First-principles data

crystal; space group; functional; result
C14H16O4S; P-1; r2SCAN+rVV10; "electron m* at 22° relative to [011] 20 m₀; electron m* at 16° relative to [1−11] 39 m₀"
LiPd2O4; Imma; r2SCAN; "me* along a 0.85 m₀; me* along c 0.92 m₀; electron effective mass along the b axis 1.1 m₀"